DFT results

Compound, Symmetry, Case, Method, Remark, Result
Y2FeC2, C2/m, "neutral point defect Vac_Y (5-fold site), pure-element reservoirs, 30-atom supercell", HSE, doubtful: it includes the strain energy of another functional's geometry, formation energy 5.01 eV
Pr2Zn17, R-3m, -, r²SCAN, -, mean interband ε2 from 800 to 2500 nm 46